Calculated properties

AlSr2Zn (space group R3m, no. 160) was studied in r2SCAN+rVV10, where its ε_2 at 3 eV excluding the intraband (Drude) term equals 2.6 and its ε_2 at 5 eV excluding the intraband (Drude) term equals 3.4.
Within DFT-r2SCAN, Ca2PaIr2 (space group C2/c) is found to have a calculated energy gap including spin-orbit interaction of 0.00 eV.
Within DFT-HSE06, the Ti 2p3/2 XPS peak of Ba4HfO12Ti3 (space group I4mm, no. 107) is found to have a binding energy with respect to the top of the valence band of 455.55 eV.
Ba2BiAlTe5 (space group Cmc21) was studied in r2SCAN shifted to the HSE06 gap+SOC, where its calculated optical absorption onset relative to E_g equals 0.16 eV, its direct optical absorption onset E_onset at 10 μm⁻¹ equals 1.81 eV, its absorption coefficient at 589 nm from direct transitions equals 19 per μm and its ideal PCE at 0.5 μm absorber thickness (direct transitions only) equals 27.6 %.